First-principles data

With DFT (r2SCAN), we obtain for ordered Mg0.25Zn0.75Ag (Pmm2, orthorhombic) an interband ε2 (3 eV) of 9.8 and an interband ε2 (5 eV) of 2.9.

With DFT (r2SCAN), we obtain for Zr2ZnGa2 (C2/m, monoclinic) an interband ε2 (0.5 eV) of 69, an interband ε2 (0.75 eV) of 35, an interband ε2 (1 eV) of 29, an interband ε2 (1.25 eV) of 22, an interband ε2 (1.5 eV) of 19 and an interband ε2 (2 eV) of 19.

Calculations on Ti3PdO (I4/mcm, tetragonal) with DFT (r2SCAN) yield an interband ε2 (3 eV) of 14 and an interband ε2 (5 eV) of 9.2.

With DFT (r2SCAN), we obtain for BaCu2GaAl2 (Cmcm, orthorhombic) an interband ε2 (3 eV) of 17 and an interband ε2 (5 eV) of 6.0.